Simulation summary

At the PBE+D3(BJ) level, a 2D slab of CdI2-type hafnium(IV) selenide (layer number N = 1) (remark: doubtful) shows a directional harmonic mean hole mass ⟨1/mh*⟩⁻¹ of 0.176 mₑ.
According to PBE, tetragonal O6 Sc1 Sn2 Ta1 (space group P4/mmm, no. 123) (remark: doubtful) has a directional harmonic mean hole mass ⟨1/mh*⟩⁻¹ of 0.424 mₑ.